## Rb4MoS4 (space group P-43m), neutral S vacancy, 36-atom cell, from the pure elements
PBEsol results
defect formation energy: 3.1 eV

## HfTi$_{3}$N (space group Pmn2$_{1}$, orthorhombic), neutral titanium-site vacancy (13-fold site), relative to the pure elements, supercell of 30 atoms
r2SCAN+SOC results
remark: doubtful: it includes the strain energy of another functional's geometry
defect formation energy: 3.1 eV

## Ir$_{3}$CoSi$_{2}$ (space group Pmc2$_{1}$, orthorhombic), neutral cobalt antisite on the iridium site (next to 8 Ir and 5 Si), relative to the pure elements, supercell of 24 atoms
LDA results
remark: doubtful: it includes the strain energy of another functional's geometry
defect formation energy: 0.2 eV

## Sr$_{2}$Ag$_{3}$AlSn$_{4}$ (space group P$\bar{4}$m2, tetragonal), neutral silver antisite on the tin site (site 1 of 3), relative to the pure elements, supercell of 30 atoms
r2SCAN results
remark: doubtful
defect formation energy: 0.4 eV

## Sc$_{3}$In$_{2}$AlN$_{6}$ (space group Pmm2, orthorhombic), neutral indium-site vacancy (site 1 of 2), relative to the pure elements, supercell of 48 atoms
PBEsol results
remark: doubtful
defect formation energy: 4.4 eV

## FePd$_{2}$O$_{6}$, neutral palladium antisite on the iron site in a sheet, relative to the pure elements, supercell of 36 atoms
HSE06 results
remark: doubtful: it includes the strain energy of another functional's geometry
defect formation energy: 2.2 eV

## Sr$_{2}$Pt$_{3}$Al$_{5}$ (space group Ibam, orthorhombic), neutral strontium-site vacancy, under strontium-rich conditions
r2SCAN results
defect formation energy: 3.0 eV

## Sr$_{3}$(BO$_{3}$)P (space group P6$_{3}$/mmc, hexagonal), neutral phosphorus-site vacancy, under phosphorus-rich conditions
r2SCAN results
defect formation energy: 4.7 eV

## RaSrBr$_{4}$ (space group R$\bar{3}$m, rhombohedral), neutral radium self-interstitial, relative to the pure elements, supercell of 24 atoms
HSE06 results
remark: doubtful: it includes the strain energy of another functional's geometry
defect formation energy: 2.3 eV

## LaMn$_{2}$BSi$_{2}$ (space group P4/mmm, tetragonal), neutral lanthanum-site vacancy, relative to the pure elements, supercell of 24 atoms
PBEsol results
defect formation energy: 4.2 eV

## tetragonal Br5 Cs2 I1 Th1 (space group No. 107), neutral bromine monovacancy (3-fold site), 36-atom simulation cell, with respect to the elemental phases
PBEsol results
defect formation energy: 3.9 eV

## Ag$_{2}$CuSn (space group P4/mmm, tetragonal), neutral copper antisite on the tin site, relative to the pure elements, supercell of 32 atoms
r2SCAN results
remark: doubtful
defect formation energy: 0.2 eV

## KAg$_{2}$SbS$_{4}$ (space group I$\bar{4}$2m, tetragonal), neutral silver-site vacancy, under silver-rich conditions
r2SCAN+rVV10 results
defect formation energy: 0.5 eV

## V$_{3}$SiN (space group Cmcm, orthorhombic), neutral nitrogen-site vacancy, under nitrogen-rich conditions
r2SCAN results
defect formation energy: 2.7 eV

## CaLa$_{2}$Ru (space group C2/m, monoclinic), neutral ruthenium antisite on the lanthanum site (3-fold site), relative to the pure elements, supercell of 24 atoms
rev-vdW-DF2 results
remark: doubtful: it includes the strain energy of another functional's geometry
defect formation energy: 2.9 eV

## Ga$_{3}$Al$_{3}$P$_{4}$As$_{2}$ (space group Pm, monoclinic), neutral aluminum-site vacancy (site 3 of 3), relative to the pure elements, supercell of 24 atoms
PBEsol results
remark: doubtful
defect formation energy: 4.3 eV

## Ca$_{2}$FeIrO$_{6}$ (space group C2/m, monoclinic), neutral iron-site vacancy, relative to the pure elements, supercell of 40 atoms
r2SCAN results
remark: not the ground state; doubtful
defect formation energy: 4.6 eV

## Mg$_{3}$Pb$_{5}$S$_{7}$Se (space group Cm, monoclinic), neutral selenium antisite on the lead site (site 2 of 5), relative to the pure elements, supercell of 48 atoms
r2SCAN results
defect formation energy: 2.3 eV

## Zr$_{4}$NiCu (space group P4/mcc, tetragonal), neutral zirconium-site vacancy, relative to the pure elements, supercell of 24 atoms
MACE-MPA-0 (machine-learned potential) results
defect formation energy: 2.4 eV

## AmCl$_{3}$ (americium(III) chloride) (space group P6$_{3}$/m, hexagonal), neutral lithium in an interstitial position, relative to the pure elements, supercell of 24 atoms
r2SCAN results
remark: doubtful: the cells may be in different spin or electronic states, so their differences needn't come from the stated change
defect formation energy: -3.9 eV

## Ca$_{2}$PtO$_{4}$ (space group Pbam, orthorhombic), neutral platinum antisite on the calcium site, relative to the pure elements, supercell of 28 atoms
LDA results
remark: doubtful: it includes the strain energy of another functional's geometry
defect formation energy: 6.7 eV

## LaAuGa$_{2}$ (space group R$\bar{3}$m, rhombohedral), neutral lanthanum-site vacancy, relative to the pure elements, supercell of 32 atoms
PBEsol results
defect formation energy: 3.6 eV

## ordered Mg$_{0.25}$Zn$_{0.75}$O (space group Pmn2$_{1}$, orthorhombic), neutral oxygen-site vacancy, 4b site (0.25, 0.33, 0.12), under O-rich conditions
r2SCAN results
defect formation energy: 4.6 eV